Simulation summary

Ba2AgAuBi2 (P-6m2); r²SCAN; unit cell volume 199.4 Å³; number of formula units Z 1; volume per atom 33.24 Å³
tetragonal Mg$_{4}$PdCu (I422, #97); DFT-LDA; unit cell volume (Z = 2) 210.2 Å³
orthorhombic VZnPt$_{7}$ (Imm2, #44); r²SCAN+rVV10; unit cell volume 263.7 Å³; number of formula units Z 2
rhombohedral Cd$_{2}$BO$_{3}$F (R-3c, #167); HSE; unit cell volume (hexagonal axes, 42 atoms) 868.5 Å³
catangasite (calcium tantalum gallium silicate); HSE; unit cell volume 285.2 Å³; number of atoms in the cell 23; volume per atom 12.40 Å³
tetragonal CuHg$_{2}$BSe$_{4}$ (I-4, #82); r²SCAN+rVV10; unit cell volume 353.8 Å³; number of formula units Z 2
tetragonal LaZrBi (I4/mmm, #139); r²SCAN+rVV10; unit cell volume (12 atoms) 349.3 Å³; volume per atom 29.11 Å³
cubic Tb$_{3}$GaC (Pm-3m, #221); r²SCAN; unit cell volume 115.8 Å³; number of atoms in the cell 5; volume per atom 23.15 Å³
tetragonal La$_{2}$PdSe$_{4}$ (I4/mmm, #139); r²SCAN+rVV10; unit cell volume 373.2 Å³; number of formula units Z 2
triclinic CsNiOs$_{2}$O$_{8}$ (P-1, #2); r²SCAN+U; unit cell volume 208.9 Å³; number of formula units Z 1; volume per atom 17.41 Å³
Hf2GaO (P63/mmc); GGA-PBEsol; unit cell volume 119.7 Å³; number of formula units Z 2; volume per atom 14.96 Å³
cubic HfCo$_{5}$ (F-43m, #216); r²SCAN; unit cell volume (Z = 4) 299.5 Å³; volume per atom 12.48 Å³
monoclinic digallium selenide (P2$_{1}$/c, #14); r²SCAN+rVV10; unit cell volume (Z = 24) 1648 Å³; volume per atom 22.89 Å³
tetragonal CaEu$_{5}$Zn$_{4}$Ga$_{2}$ (I4/mmm, #139); PET-OMat-S (machine-learned potential); unit cell volume 629.7 Å³; number of atoms in the cell 24; volume per atom 26.24 Å³
rhombohedral PtNi$_{3}$In$_{4}$ (R3, #146); PW91; unit cell volume (hexagonal axes, Z = 3) 401.1 Å³
rhombohedral InGa$_{4}$As$_{4}$Sb (R3m, #160); GGA-PBEsol; unit cell volume (hexagonal axes) 749.1 Å³; number of formula units Z 3
L12 YPt$_{3}$ (Pm-3m, #221); r²SCAN; unit cell volume (4 atoms) 68.71 Å³
monoclinic ZnCdSi$_{2}$As$_{4}$ (C2, #5); PET-OMat-S (machine-learned potential); unit cell volume 376.3 Å³; number of formula units Z 2; volume per atom 23.52 Å³
orthorhombic Sc$_{2}$AsSe (Pmmn, #59); PET-OMAD-S (machine-learned potential); unit cell volume (Z = 2) 157.9 Å³
monoclinic MnInSn$_{2}$Se$_{4}$ (P2/m, #10); r²SCAN+rVV10; unit cell volume (Z = 1) 196.2 Å³; volume per atom 24.52 Å³
tetragonal ordered CdSe$_{0.5}$Te$_{0.5}$ (P-4m2, #115); MACE-MPA-0+D3(BJ) (machine-learned potential); unit cell volume 127.3 Å³; number of atoms in the cell 4
Sb2Te2S (R3m); r²SCAN+rVV10; unit cell volume (hexagonal axes, Z = 3) 444.9 Å³
orthorhombic Pt$_{5}$Cu (Amm2, #38); r²SCAN; unit cell volume 178.2 Å³; number of atoms in the cell 12; volume per atom 14.85 Å³
rhombohedral CsRb$_{2}$Ag$_{3}$Sb$_{2}$ (R3m, #160); r²SCAN; unit cell volume (hexagonal axes, Z = 3) 853.2 Å³